Simulation summary

Calculations on Cs2RuCl2Br4 (space group I4/mmm) with SevenNet-0 (machine-learned potential) (remark: doubtful: it relaxed to a cell whose proportions differ from the given one's by over 8%) yield a bulk modulus B0 of 8 GPa. Calculations on Ca2Sc2O5 (space group R-3m) with r2SCAN+rVV10 yield a bulk modulus B0 of 155 GPa. Calculations on W5Cr (space group Cmmm) with r²SCAN yield a bulk modulus B0 of 309 GPa. Calculations on SrZrSb (space group P4/nmm) with r2SCAN+rVV10 yield a bulk modulus B0 of 56 GPa. Calculations on KSc20Se30 (space group P2/m) with r²SCAN yield a bulk modulus B0 of 22 GPa. With MS2, Reuss's bound, as under hydrostatic pressure, we obtain for 2H-tin disulfide (space group P-3m1) a bulk modulus B0 of 7 GPa. In the lab, it shows a bulk modulus of 29 GPa (berndtite, single crystal, isothermal, linear P-V fit to 5 GPa, static compression). With PBEsol, we obtain for Ag2SnSTeSe (space group Cc) a bulk modulus B0 of 50 GPa. Calculations on TiVO4 (space group Pm) with r2SCAN+U yield a bulk modulus B0 of 174 GPa. With PET-OMAD-S (machine-learned potential), we obtain for Sr4Zn8SnGeSi6 (space group I-42m) a bulk modulus B0 of 66 GPa. Calculations on CuPS3 (space group P42/mnm) with r²SCAN yield a bulk modulus B0 of 32 GPa. Calculations on V3MoRu2 (space group P4/mmm) with r²SCAN yield a bulk modulus B0 of 255 GPa. Calculations on CoRhTe4 (space group P2/m) with r2SCAN+rVV10 yield a bulk modulus B0 of 55 GPa. With r²SCAN, we obtain for NaC4N3 (space group P-1) a bulk modulus B0 of 19 GPa. With EAM (force field), we obtain for Fe5PtPdNi (space group Immm) a bulk modulus B0 of 149 GPa. With r2SCAN+rVV10, we obtain for HgMnTe (space group P4/nmm) a bulk modulus B0 of 18 GPa. Calculations on Zr4CuN2 (space group Cmcm) with r²SCAN yield a bulk modulus B0 of 180 GPa.